Computed values

When CrSiSe₃ [No. 148] is calculated with Boltzmann equation in r²SCAN+rVV10 (remark: without scattering by spins), the lattice thermal conductivity anisotropy κ_max/κ_min at 300 K (dispersion-corrected r2SCAN) is 11.8, the smallest principal value of the lattice thermal conductivity tensor at 300 K from the Boltzmann transport equation with r²SCAN is 2.15 W m⁻¹ K⁻¹ and the average κL at 300 K (BTE, r2SCAN) is 17.68 W m⁻¹ K⁻¹.